hexagonal Ti2P4S (P-6m2, no. 187) by PBE → unit cell volume (7 atoms) 153.2 Å³, volume per atom 21.89 Å³
rhombohedral Cd2Mg5Se7 (R3m, no. 160) by MACE-MPA-0+D3(BJ) (machine-learned potential) → cell volume (hexagonal axes) 1128 Å³, number of formula units Z 3
LiAt (F-43m) by HISS → unit cell volume 287.3 Å³, number of atoms in the cell 8
NbN (P63mc) by PBE → unit cell volume (Z = 2) 52.60 Å³
hexagonal SbI3 (P6_3, no. 173) by r2SCAN+D3(BJ) → unit cell volume 347.7 Å³, number of formula units Z 2, volume per atom 43.46 Å³
BaCa2GaO4F (I4/mcm) by HSE06 → conventional cell volume 494.0 Å³, number of formula units Z 4, volume per atom 13.72 Å³
trigonal YGaTeO6 (P-31c, no. 163) by r2SCAN → unit cell volume 220.5 Å³, number of formula units Z 2, volume per atom 12.25 Å³
B3 CaTe by HSE06 → cell volume 357.5 Å³, number of formula units Z 4
orthorhombic LiAlS2 (Pna2_1, no. 33) by r2SCAN+rVV10 → unit cell volume (16 atoms) 313.8 Å³
orthorhombic Sc8Sn3GeN2 (Amm2, no. 38) by r2SCAN → unit cell volume 557.4 Å³, number of formula units Z 2
orthorhombic Zr(CO3)2 (Fdd2, no. 43) by r2SCAN+rVV10 → cell volume V (144 atoms) 1656 Å³
hexagonal Ta4GaSn2C2 (P-6m2, no. 187) by r2SCAN → volume of the conventional unit cell 154.3 Å³, number of atoms in the cell 9
monoclinic Be(N3)Br (C2/m, no. 12) by r2SCAN+rVV10 → unit cell volume (Z = 4) 356.0 Å³
tetragonal HfTe (I4_1md, no. 109) by MS-B86bl → volume of the unit cell (8 atoms) 184.3 Å³
monoclinic RbO2F2 (C2/m, no. 12) by PBEsol → unit cell volume (Z = 2) 204.3 Å³
tetragonal CaAl2SnAs4 (I-42m, no. 121) by r2SCAN+rVV10 → conventional cell volume 427.8 Å³, number of formula units Z 2
BSiAsN4 (R3) by PBEsol → cell volume (hexagonal axes) 275.3 Å³, number of atoms in the cell 21, volume per atom 13.11 Å³
orthorhombic Cs3Lu5Sb6 (F222, no. 22) by r2SCAN+rVV10 → unit-cell volume (56 atoms) 2324 Å³
ilmenite-type MnNiO3 by r2SCAN → unit cell volume (hexagonal axes, Z = 6) 278.9 Å³
trigonal WMoS2Se2 (P3m1, no. 156) by PBE+D3(BJ) → conventional cell volume 110.9 Å³, number of atoms in the cell 6
cubic SnPb3Ge4 (P-43m, no. 215) by PBE+rVV10L → cell volume 257.9 Å³, number of atoms in the cell 8
monoclinic HfSnWSe6 (P2_1/m, no. 11) by r2SCAN+rVV10 → unit cell volume (Z = 2) 437.0 Å³, volume per atom 24.28 Å³
tetragonal Y2VAsO8 (I-4, no. 82) by SCAN → unit cell volume 280.6 Å³, number of formula units Z 2, volume per atom 11.69 Å³
Ag3SeS (C2/m) by r2SCAN → unit-cell volume (Z = 4) 435.2 Å³
monoclinic InGa5N6 (Cm, no. 8) by GFN1-xTB (tight binding) → cell volume V 326.0 Å³, number of atoms in the cell 24
cubic Ca6HfO8 (Fm-3m, no. 225) by MACE-MPA-0 (machine-learned potential) → cell volume V (60 atoms) 886.9 Å³
monoclinic InSb3STe3Se2 (Cm, no. 8) by PET-OMAD-S+D3(BJ) (machine-learned potential) → conventional cell volume 527.4 Å³, number of formula units Z 2
bcc Fe (Im-3m, no. 229) by EAM (force field) → unit-cell volume 23.28 Å³, number of atoms in the cell 2
monoclinic BaHOAt (C2/m, no. 12) by HSE03 → cell volume V 471.9 Å³, number of atoms in the cell 16
monoclinic LiAg2VO4 (C2/c, no. 15) by r2SCAN+rVV10 → volume of the conventional unit cell (Z = 4) 425.9 Å³
ZnSnN2 (Pmc21) by r2SCAN → unit cell volume (8 atoms) 107.5 Å³
scheelite-type KReO4 by PBE → unit cell volume 440.9 Å³, number of atoms in the cell 24